{"compound": "tetragonal MnO2(100) with a hexagonal V2AlC(10-10) overlayer", "method": "r²SCAN+rVV10", "remark": "this method failed a lab check: work of separation", "ideal work of separation [J m⁻²]": 2.76}
{"compound": "cubic TaIr3(111) with a 1T-PdTe2(0001) overlayer", "method": "r²SCAN+rVV10", "ideal work of separation [J m⁻²]": 2.35, "minimum distance across the interface d_min [Å]": 2.59, "V_CPD [eV]": -0.55}
{"compound": "rhombohedral Bi2Te3(0001) with a cubic Ir(110) overlayer", "method": "r²SCAN+rVV10", "remark": "this method failed a lab check: work of separation", "ideal work of separation [J m⁻²]": 2.30}
{"compound": "P63/mmc Ti(0001) on Pm-3m YZn(100), fit 3", "method": "r²SCAN+rVV10", "ideal work of separation [J m⁻²]": 3.43, "minimum distance across the interface d_min [Å]": 2.57, "V_CPD [eV]": 0.301}